Calculated properties

Sr3Co2O6 (I4/mmm) by r²SCAN+rVV10 (remark: another spin order may be lower) => total spin moment per formula unit 6.39 μB
Ti3O5 (trititanium pentoxide) (C2/c, No. 15) by HSE => magnetic moment per formula unit 0.00 μB